First-principles data

Ni$_5$PtN$_2$ (nickel platinum nitride) (Cmmm, No. 65) was studied in r2SCAN (remark: the magnetic order is undecided), where its net moment per formula unit equals 0.58 μB.
Within r²SCAN+rVV10, InZn$_2$HgNaTe$_5$ (P2$_1$2$_1$2$_1$, No. 19) is found to have a net moment per formula unit of 0.00 μB.
Cu2SF (Imma) was studied in r2SCAN, where its net moment per formula unit equals 0.00 μB.
ScWN3 (Pnma) was studied in r2SCAN, where its net moment per formula unit equals 0.00 μB.
TiIrP (titanium iridium phosphide) (F$\bar{4}$3m, No. 216) was studied in r2SCAN, where its net moment per formula unit equals 0.00 μB.
TaMnSi (tantalum manganese silicide) (Amm2, No. 38) was studied in r2SCAN, where its net moment per formula unit equals 0.00 μB.
K2LiVO4 (Pbca) was studied in r2SCAN, where its net moment per formula unit equals 0.00 μB.
Within HSE06+D3, CsCl-type TlI is found to have a net moment per formula unit of 0.00 μB.
Within r2SCAN, Y2ScNi9 (R-3m) is found to have a net moment per formula unit of 2.06 μB.
CrF$_2$ (chromium fluoride) (P2$_1$/c, No. 14) was studied in optB88-vdW (remark: in its own antiferromagnetic order), where its net moment per formula unit equals 0.00 μB.
Within HSEsol, BaTaSe$_3$ (barium tantalum selenide) (P6$_3$/mmc, No. 194) is found to have a net moment per formula unit of 0.00 μB.
Ti12W16C19 (R3m) was studied in r2SCAN, where its net moment per formula unit equals 0.00 μB.
CsTaB$_2$O$_6$ (R$\bar{3}$m, No. 166) was studied in r2SCAN, where its net moment per formula unit equals 0.00 μB.
NiPSe$_3$ (C2/m, No. 12) was studied in HSE06 (remark: not the ground state), where its net moment per formula unit equals 2.0 μB.
Within PBEsol+SOC, intermetallic YRu$_2$Hg$_3$ (P6/mmm, No. 191) (remark: another spin order may be lower) is found to have a net moment per formula unit of 1.64 μB.
Within WC, intermetallic U$_2$Rh$_2$In (P4/mbm, No. 127) (remark: other calculations of this phase find no net moment) is found to have a net moment per formula unit of 2.61 μB.
Within PBE, Ni$_{10}$Pd$_2$CoFeMn$_2$ (I4/mmm, No. 139) (remark: another spin order may be lower) is found to have a net moment per formula unit of 18.60 μB.
WSe$_3$Cl (P$\bar{1}$, No. 2) was studied in r²SCAN+rVV10, where its net moment per formula unit equals 0.00 μB.
Within r2SCAN, KLiTe (F-43m) is found to have a net moment per formula unit of 0.00 μB.
Within r2SCAN, Mn$_3$ReO$_6$ (manganese rhenium oxide) (P2$_1$/c, No. 14) (remark: not the ground state; doubtful: the run may have ended in a false, metastable or unconverged electronic or spin state) is found to have a net moment per formula unit of 10.12 μB.
Within r²SCAN+rVV10, Cs$_3$Sc$_2$PuTe$_6$ (cesium scandium plutonium telluride) (C2/m, No. 12) is found to have a net moment per formula unit of 0.00 μB.
Fe$_2$LaSbO$_6$ (Cmc2$_1$, No. 36) was studied in r²SCAN+U, where its net moment per formula unit equals 0.00 μB.
Within r2SCAN, LaEuCuO4 (I4mm) is found to have a net moment per formula unit of 0.00 μB.
KBeAlTe$_3$ (potassium beryllium aluminum telluride) (C2/c, No. 15) was studied in r²SCAN+rVV10, where its net moment per formula unit equals 0.00 μB.